DFT results

Compound; Space group; Theory; Result
Lu₄BiO₄I; Cmmm, No. 65; optB86b-vdW; "unit cell volume 370.8 Å³; number of formula units Z 2"
ScGe₃As₅; P3m1, No. 156; r2SCAN+rVV10; "unit cell volume 1626 Å³; number of formula units Z 8"
CuAu-ordered silver indium sulfide; -; SOGGA; "unit cell volume 94.04 Å³; number of atoms in the cell 4"
HfNiAl; Pnma, No. 62; DFT (r2SCAN); "unit cell volume 186.1 Å³; number of atoms in the cell 12"
Au₄AgGa; P2/m, No. 10; DFT-PBEsol; "unit cell volume 100.2 Å³; number of atoms in the cell 6; volume per atom 16.71 Å³"
cobalt digermanide (CoGe₂); I4/mcm, No. 140; DFT-PBEsol; "unit cell volume 162.5 Å³; number of formula units Z 4"
Rb₅FeP₂; P6₃/mmc, No. 194; DFT-PBE; "unit cell volume 602.1 Å³; number of formula units Z 2"
MgYAu₂; Fm-3m, No. 225; TM; unit cell volume (Z = 4) 321.9 Å³
TaCoNiAl₅; Pmm2, No. 25; optPBE-vdW; unit cell volume (8 atoms) 114.1 Å³
IrCu₈; I4/mmm, No. 139; r2SCAN+rVV10; unit cell volume (18 atoms) 210.1 Å³
Tl2Mg(CO3)2; R-3m; r2SCAN+rVV10; unit cell volume (hexagonal axes, 33 atoms) 444.5 Å³
In₃Ga₂P₃As₂; Cm, No. 8; DFT-PBEsol; "unit cell volume 494.7 Å³; number of formula units Z 2"
In₃Ga₃S₃Te₂Se; P31m, No. 157; SevenNet-0+D3(BJ) (machine-learned potential); "unit cell volume 316.7 Å³; number of formula units Z 1; volume per atom 26.39 Å³"
3R-WS2; R3m; r2SCAN+D3(BJ); unit cell volume (hexagonal axes, Z = 3) 161.7 Å³
Zn2V2O7; C2/c; PBE+U; unit cell volume (44 atoms) 619.5 Å³
cuprous chromite (CuCrO₂); C2/m, No. 12; PBE+U; unit cell volume (8 atoms) 91.76 Å³
MgGaF₅; P-1, No. 2; r2SCAN0; "unit cell volume 164.9 Å³; number of atoms in the cell 14; volume per atom 11.78 Å³"
HfZr₂Pt₄Sb₄; I-42m, No. 121; DFT-PBEsol; "unit cell volume 498.6 Å³; number of formula units Z 2; volume per atom 22.66 Å³"
lithium aluminate (LiAlO₂); I-42d, No. 122; optB88-vdW; "unit cell volume 163.4 Å³; number of atoms in the cell 16"
lithium nickel vanadate (LiNiVO₄); Imma, No. 74; r2SCAN+U; unit cell volume (Z = 4) 275.0 Å³
CsAuHgS₂; Cmme, No. 67; WC; unit cell volume (Z = 4) 526.8 Å³
zinc hydroxyfluoride (Zn(OH)F); Pnma, No. 62; hybrid DFT (HSE06); "unit cell volume 150.9 Å³; number of atoms in the cell 16; volume per atom 9.430 Å³"
ZrTiSi₂; Pmn2₁, No. 31; PET-OMAD-S (machine-learned potential); "unit cell volume 127.2 Å³; number of formula units Z 2"
AgNaSn2I6; R3; WC; unit cell volume (hexagonal axes, 30 atoms) 1103 Å³
Cs₂SiH₄F₂; C2/m, No. 12; DFT (r2SCAN); unit cell volume (18 atoms) 301.0 Å³
CdHgS₂; Pmc2₁, No. 26; hybrid DFT (HSE06); "unit cell volume 205.9 Å³; number of formula units Z 2"
Zr₄TaC₅; I4/m, No. 87; hybrid DFT (HSE06); "unit cell volume (20 atoms) 248.9 Å³; volume per atom 12.44 Å³"
MgPtIn; P-62m, No. 189; DFT (r2SCAN); "unit cell volume 168.6 Å³; number of atoms in the cell 9"
La₂Pd₃Si₅; Ibam, No. 72; DFT (r2SCAN); "unit cell volume 724.0 Å³; number of atoms in the cell 40"
Mg₂HgCdSe₄; P3, No. 143; DFT-PBEsol; unit cell volume (24 atoms) 657.3 Å³
full-Heusler MnIr₂Al; -; HISS; "unit cell volume 219.5 Å³; number of formula units Z 4"
GaSnBr₅; Cc, No. 9; r2SCAN+rVV10; unit cell volume (Z = 4) 965.2 Å³